| crystal | symmetry | functional | result |
|---|---|---|---|
| NaNb6Se8 | I-42m | r2SCAN | cell volume 612.9 Å³; number of formula units Z 2; volume per atom 20.43 Å³ |
| Sr2Ir2I | P-6m2, No. 187 | PBEsol | unit cell volume (5 atoms) 142.9 Å³; volume per atom 28.59 Å³ |
| InSH | P-6m2 | LDA | volume of the conventional unit cell 41.86 Å³; number of formula units Z 1 |
| Cs2InGaTe4 | C2/c, No. 15 | r²SCAN+rVV10 | unit cell volume (64 atoms) 2618 Å³ |
| CoPt5Ni4 | P4/mmm, No. 123 | EAM (force field) | unit-cell volume (10 atoms) 126.6 Å³; volume per atom 12.66 Å³ |
| CsBF4 | P42/nmc, No. 137 | r2SCAN | unit-cell volume (Z = 2) 220.3 Å³ |
| half-Heusler MnPtSn | F-43m | r2SCAN | unit-cell volume (Z = 4) 239.1 Å³; volume per atom 19.92 Å³ |
| LiGeB6 | Cmce, No. 64 | r²SCAN+rVV10 | volume of the unit cell (Z = 8) 576.6 Å³ |
| SiGe | P63/mmc, No. 194 | LDA | unit cell volume (4 atoms) 68.86 Å³; volume per atom 17.22 Å³ |
| Cs2AuH2 | P21/m, No. 11 | r²SCAN+rVV10 | cell volume V (Z = 4) 615.8 Å³ |
| InLiH2F2 | R3m, No. 160 | optB88-vdW | volume of the conventional unit cell (hexagonal axes, Z = 3) 206.1 Å³ |
| CsCl-type CaPd | - | r2SCAN | unit-cell volume (Z = 1) 43.02 Å³; volume per atom 21.51 Å³ |
| RbSn2N3O12 | R-3, No. 148 | r2SCAN | unit-cell volume (hexagonal axes, Z = 6) 1198 Å³ |
| graphite (C) | P63/mmc, No. 194 | vdW-DF3-opt2 | cell volume 34.55 Å³; number of atoms in the cell 4; volume per atom 8.638 Å³ |
| Cs2PtGe2 | P-3m1, No. 164 | MS2 | unit cell volume 225.2 Å³; number of formula units Z 1 |
| BaGdGa | Pnma, No. 62 | PBE+U | cell volume (12 atoms) 403.4 Å³; volume per atom 33.62 Å³ |
| YMgZr2Ir4 | R-3m, No. 166 | r2SCAN | unit cell volume (hexagonal axes) 424.1 Å³; number of formula units Z 3 |
| YPd2O4 | I41/a, No. 88 | r2SCAN | unit cell volume (Z = 4) 330.4 Å³; volume per atom 11.80 Å³ |
| V6NiPt3 | Amm2, No. 38 | PBEsol | unit-cell volume (20 atoms) 265.7 Å³; volume per atom 13.29 Å³ |
| In2B3AsBi4 | R3m, No. 160 | r2SCAN | volume of the conventional unit cell (hexagonal axes, 30 atoms) 742.8 Å³ |
| In6AlGaTe8 | Amm2, No. 38 | PBE | unit cell volume 1059 Å³; number of formula units Z 2 |
| YAuAg | I4mm, No. 107 | MACE-MPA-0 (machine-learned potential) | cell volume V (Z = 2) 129.3 Å³; volume per atom 21.55 Å³ |
| PaFeRu2 | I4/mmm, No. 139 | r2SCAN | conventional cell volume 128.6 Å³; number of atoms in the cell 8; volume per atom 16.07 Å³ |
| NiSi | P4/mmm, No. 123 | PET-MAD-S 1.6 (machine-learned potential) | unit cell volume (Z = 1) 21.88 Å³; volume per atom 10.94 Å³ |